First-principles data

zinc-blende ZnSe [#216]
functional: r2SCAN+D3(BJ)
unit cell volume (Z = 4): 177.5 Å³